Within PBE+D3(BJ), a 2D sheet of rhombohedral S1 Sb2 Te2 (space group R3m) (2 layers) is found to have a cleaving energy of 0.54 J m-2. tetragonal Lu1 N2 Ti1 (space group P4/mmm) was studied in PBEsol, where its bulk modulus equals 229 GPa. orthorhombic Al5 Cs2 F17 (space group Cmmm) was studied in r2SCAN+rVV10, where its elastic shear modulus equals 53 GPa and its Young's modulus equals 131 GPa. wurtzite-stannite Cu2CdSiS4 was studied in HSE06 with spin-orbit coupling, where its minimum direct gap minus fundamental gap from HSE06 with spin-orbit coupling equals 0.00 eV and its SOC-induced band gap narrowing (HSE06) equals 0.01 eV. Within PET-OMAD-S (machine-learned potential), cubic Ca3 Sr1 (space group Pm-3m) is found to have an enthalpy of formation of 0.01 eV/atom. Within rev-vdW-DF2, K2Mg2BiSb (space group P4mm) is found to have a net spin moment of 0.00 μ_B/atom. Within r2SCAN+rVV10, the (210) surface plane of cubic nickel antimony sulfide (space group P2_13) (no spin) is found to have a surface energy γ of 0.88 J m-2. Within WC, cubic Ni3 Pb1 (space group Pm-3m) (remark: doubtful: the average over energy may be far from the value at the Fermi level itself, and can even change the other way) is found to have an average DOS within approximately ±0.2 eV of the Fermi level of 0.709 states/eV per atom and an average vF of 1.357 10⁵ m/s. rock-salt NaBr (space group Fm-3m) (-1.5% biaxial strain in the (110) plane, other dimensions held) was studied in HSE06, where its computed direct band gap equals 5.337 eV. Experimentally, unstrained NaBr (NaCl structure, Fm-3m) has a band gap of 7.5 eV (approximate value). Sr3O(O2)2 (space group Cm) was studied in r²SCAN, where its computed E_gap equals 3.81 eV. cubic Ca1 Sr3 Tl12 (space group Im-3m) was studied in PBEsol, Reuss's bound at 300 K, where its PBEsol-calculated K_Reuss at 300 K equals 31.6 GPa. Within r2SCANh, trigonal Ge1 Si2 Sn1 (space group P3m1) (+1% biaxial strain in the (0001) plane) is found to have a computed E_gap of 0.00 eV.